Computed values

| crystal | space group | method | conduction band edge spin splitting (HSE06+G0W0 with SOC) [eV] | QP band gap E_g (G0W0/HSE06, with SOC) [eV] | onset of unoccupied d states measured from E_C (G0W0+SOC, HSE06 starting point) [eV] |
|---|---|---|---|---|---|
| BaNi4O8 | R-3m | spin-polarised G₀W₀@HSE06 (with r²SCAN+U's spin-orbit coupling added) | 0.00 | 2.01 | 0.00 |